* SrCaGe2N4 [I-4]: DFT (r2SCAN) unit cell volume 220.0 Å³, number of formula units Z 2
* full-Heusler ScNi2In: DFT (r2SCAN) cell volume 240.8 Å³, number of formula units Z 4
* Sr4Mn2O7 [C2/m, #12]: r²SCAN+U conventional cell volume (Z = 2) 365.3 Å³, volume per atom 14.05 Å³
* IrSbTe [Pmn21, #31]: HISS unit cell volume (Z = 2) 135.6 Å³, volume per atom 22.60 Å³
* TiNbPt2 [P4/mmm, #123]: DFT (r2SCAN) cell volume V 63.04 Å³, number of atoms in the cell 4
* MoSeTe [R3m, #160]: PBE+D3(BJ) volume of the conventional unit cell (hexagonal axes, 9 atoms) 196.9 Å³
* Na3LiBi2O6 [C2/m]: DFT (r2SCAN) cell volume V 318.2 Å³, number of formula units Z 2
* AgCd2InSe4 [Pmn21]: r²SCAN+rVV10 cell volume V (Z = 2) 448.5 Å³
* CoPd [P4/nmm, #129]: DFT (r2SCAN) volume of the unit cell (4 atoms) 52.12 Å³
* GaSi5 [Pmma, #51]: DFT (r2SCAN) cell volume 1428 Å³, number of formula units Z 12, volume per atom 19.84 Å³
* L21 Rh2MnSn: DFT (r2SCAN) cell volume (16 atoms) 244.5 Å³
* Ag2SnGeTe4 [Fmm2, #42]: PET-OMat-S (machine-learned potential) volume of the conventional unit cell (32 atoms) 1081 Å³
* PtIrGeSi [Pm, #6]: DFT (PBEsol) unit cell volume 120.5 Å³, number of atoms in the cell 8
* SnCd2STe2 [C2/m, #12]: MACE-MPA-0 (machine-learned potential) cell volume V 666.0 Å³, number of formula units Z 4
* Sr2CuZn [R3m, #160]: MACE-MPA-0 (machine-learned potential) unit cell volume (hexagonal axes, 12 atoms) 401.8 Å³
* TiSn3S4TeSe3 [R3m]: DFT (PBEsol) unit cell volume (hexagonal axes) 882.6 Å³, number of formula units Z 3
* PdCu2Li2 [R-3m]: HSE03 cell volume V (hexagonal axes, 15 atoms) 192.6 Å³
* Mg2ZnAs2 [P3m1]: DFT (r2SCAN) cell volume V 99.80 Å³, number of formula units Z 1
* Au2O3 [Fdd2]: WC volume of the unit cell (40 atoms) 519.1 Å³
* YMnRh2 [Fm-3m, #225]: DFT (r2SCAN) volume of the unit cell 270.9 Å³, number of formula units Z 4
* SrYF5 [P4/mmm, #123]: DFT (r2SCAN) conventional cell volume (7 atoms) 90.86 Å³, volume per atom 12.98 Å³
* Th2Ir2In [P4/mbm, #127]: DFT (r2SCAN) conventional cell volume (10 atoms) 231.2 Å³
* In3P2As [Imm2, #44]: GFN1-xTB (tight binding) cell volume (Z = 2) 324.2 Å³
* IrCu7 [P4/mmm, #123]: DFT (PBEsol) conventional cell volume 93.82 Å³, number of atoms in the cell 8, volume per atom 11.73 Å³
* ZnAl [R-3m, #166]: DFT (PBE) unit cell volume (hexagonal axes, Z = 3) 95.06 Å³
* SrZnPH [P4/nmm, #129]: hybrid DFT (HSE06) volume of the conventional unit cell 143.9 Å³, number of formula units Z 2, volume per atom 17.99 Å³
* K3Sc3ZrTe8 [R-3m, #166]: r²SCAN+rVV10 cell volume V (hexagonal axes, Z = 3) 1507 Å³
* BaHfP2 [R-3m, #166]: r²SCAN+SOC unit cell volume (hexagonal axes) 294.6 Å³, number of atoms in the cell 12
* PdAuCuSn2 [P3m1, #156]: r²SCAN+SOC unit cell volume (Z = 1) 93.93 Å³
* RuRhCuSn [F-43m, #216]: DFT (PBEsol) volume of the unit cell (16 atoms) 230.4 Å³
* ZnGeSi2N4 [I-4, #82]: MACE-MPA-0 (machine-learned potential) volume of the conventional unit cell 185.2 Å³, number of formula units Z 2
* CdSiBi2 [I-42d, #122]: r²SCAN+D4 unit cell volume 531.4 Å³, number of atoms in the cell 16, volume per atom 33.21 Å³